Computed values

Q: What does HSE give for As4In2O16Sr3 [P2_1/c]?
A: The unit cell volume (50 atoms) is 714.5 Å³ and the volume per atom is 14.29 Å³.

Task: estimate the r2SCAN+U result for Ac2CoScO6 [C2/m].
Answer: unit cell volume 250.4 Å³, number of formula units Z 2 and volume per atom 12.52 Å³